| formula | space group | method | remark | result |
|---|---|---|---|---|
| MnCrLaGe2 | P4_2/mmc, no. 131 | PBE | - | magnetic moment per formula unit 0.00 μB |
| BeB4 (beryllium tetraboride) | Pnma, no. 62 | PBE | - | total magnetic moment 0.00 μB/formula unit |
| Bi2AcLiTe | P4/nmm, no. 129 | LDA | - | total spin moment 0.00 μB per formula unit |
| Cu(SCN)2 (copper(II) thiocyanate) | P-1, no. 2 | rev-vdW-DF2 | - | net moment 0.00 μB/formula unit |
| PbGeS2 | P21/m | vdW-DF3-opt2 | - | magnetic moment 0.00 μB/formula unit |
| SnSbAsTe | R3m, no. 160 | rev-vdW-DF2 | - | magnetic moment per formula unit 0.00 μB |
| K2CaCu6O18As4 | C2, no. 5 | r²SCAN | - | magnetic moment 0.00 μB per formula unit |
| SnCoSi2 | P-3m1, no. 164 | r²SCAN | - | magnetic moment 0.00 μB per formula unit |
| Sc4AuC2Bi | P-6m2 | r²SCAN | - | magnetic moment 0.7 μB/formula unit |
| Pt8Hf | I4/mmm, no. 139 | r²SCAN | - | magnetic moment 0.00 μB/formula unit |
| MoCrGaTe4 | P3m1, no. 156 | r2SCAN+rVV10 | the magnetic order is undecided | magnetic moment 3.18 μB/formula unit |
| VTl3Se4 | I-43m, no. 217 | PBE | - | magnetic moment per formula unit 0.00 μB |
| GaCd2CuTe4 | I-42m, no. 121 | r2SCAN+rVV10 | - | net moment 0.00 μB per formula unit |
| HfMo7N12 | Cm | PBEsol | - | total magnetic moment per formula unit 0.00 μB |
| PbIr2Nd5 | I4/mcm, no. 140 | r²SCAN | 4f moments left out; the magnetic order is undecided | magnetic moment 0.60 μB per formula unit |
| Ga17PtNb36C18 | P-6m2, no. 187 | r²SCAN | - | magnetic moment 0.00 μB/formula unit |